Y6MnSn2 (P-62m, hexagonal), (10-10)-oriented surface, 7.0 Å thin film by PBEsol+DMFT → Sommerfeld constant 44.361 mJ/(mol K²)
ZrIr2Ni (P4/mmm, tetragonal) by PBEsol+DMFT → Sommerfeld constant 9.024 mJ/(mol K²)
Ru2Ir3Zn (P4/mmm, tetragonal) by PBEsol+DMFT → Sommerfeld constant 10.644 mJ/(mol K²)
RhPd5 (P4/mmm, tetragonal) by PBEsol+DMFT → Sommerfeld constant 35.226 mJ/(mol K²)
VGe2 (P6222, hexagonal) by PBEsol+DMFT → Sommerfeld constant 8.247 mJ/(mol K²)
Fe2PtAlC (P4/mmm, tetragonal), at the lattice parameters of Fe2NiAlC by PBEsol+DMFT → Sommerfeld constant 18.400 mJ/(mol K²)
LiZn3Sc8Ni4 (I4/mmm, tetragonal) by PBEsol+DMFT → Sommerfeld constant 24.10 mJ/(mol K²)
cubic Laves phase GdNi2 by PBEsol+DMFT → Sommerfeld constant 2.904 mJ/(mol K²)
Nb2TaAl (P4/mmm) by PBEsol+DMFT → Sommerfeld constant 6.820 mJ/(mol K²)
WMo2Al (P42/mmc, tetragonal) by PBEsol+DMFT → Sommerfeld constant 4.340 mJ/(mol K²)
NiCoS2 (P-4m2, tetragonal), uniaxial strain ∥ [100]: +0.5% by PBEsol+DMFT → Sommerfeld constant 15.616 mJ/(mol K²)
Nb2TaVGe4Sb4 (I4mm, tetragonal) by PBEsol+DMFT → Sommerfeld constant 11.83 mJ/(mol K²)
Nb2Tl (I4/mmm, tetragonal) by PBEsol+DMFT → Sommerfeld constant 5.835 mJ/(mol K²)
Ag2NiAl4 (R-3m, rhombohedral) by PBEsol+DMFT → Sommerfeld constant 4.648 mJ/(mol K²)
FeSn2 (I4/mcm), +4.5% shear strain between [100] and [001] by PBEsol+DMFT → Sommerfeld constant 45.33 mJ/(mol K²)
RuPt3 (P4/nmm), at 10 GPa by PBEsol+DMFT → Sommerfeld constant 14.448 mJ/(mol K²)
MnAs2 (Pnnm, orthorhombic) by PBEsol+DMFT → Sommerfeld constant 24.987 mJ/(mol K²)
TaNbZn6 (P4/mmm) by PBEsol+DMFT → Sommerfeld constant 6.368 mJ/(mol K²)
LuNi5 (P6/mmm, hexagonal), uniaxial strain ∥ [0001]: +1% by PBEsol+DMFT → Sommerfeld constant 39.414 mJ/(mol K²)
VSe2 (P63mc, hexagonal) by PBEsol+DMFT → Sommerfeld constant 13.173 mJ/(mol K²)
Rh2PdZn3 (P4/mmm), +1% biaxial strain in the (100) plane by PBEsol+DMFT → Sommerfeld constant 5.814 mJ/(mol K²)
PdO2F5 (P1, triclinic) by PBEsol+DMFT → Sommerfeld constant 37.104 mJ/(mol K²)
NiAs-type NbS, uniaxial strain ∥ [11-20]: -1.5% by PBEsol+DMFT → Sommerfeld constant 3.802 mJ/(mol K²)
Co3AgCu2 (P3m1, trigonal) by PBEsol+DMFT → Sommerfeld constant 95.40 mJ/(mol K²)
Ni4CoAl5 (P4/mmm) by PBEsol+DMFT → Sommerfeld constant 10.64 mJ/(mol K²)
HfVNi4 (Pmmn, orthorhombic), at the lattice parameters of VMoNi4 by PBEsol+DMFT → Sommerfeld constant 16.860 mJ/(mol K²)
Pd3Al (P63/mmc), on the lattice of Ag3Al by PBEsol+DMFT → Sommerfeld constant 3.320 mJ/(mol K²)
TiVSn2S8 (P-3m1), -3.6% biaxial strain in the (0001) plane, other dimensions held by PBEsol+DMFT → Sommerfeld constant 25.76 mJ/(mol K²)
LaPdGe2Si, (100) film, about 11 Å thick (on the ordered crystal's own axes), with Y for the outermost La by PBEsol+DMFT → Sommerfeld constant 3.095 mJ/(mol K²)
ScCo4Zn (F-43m, cubic) by PBEsol+DMFT → Sommerfeld constant 66.12 mJ/(mol K²)
CoAu5In2 (Pm) by PBEsol+DMFT → Sommerfeld constant 33.104 mJ/(mol K²)
Sc3CoAu2 (P4/mmm) by PBEsol+DMFT → Sommerfeld constant 12.168 mJ/(mol K²)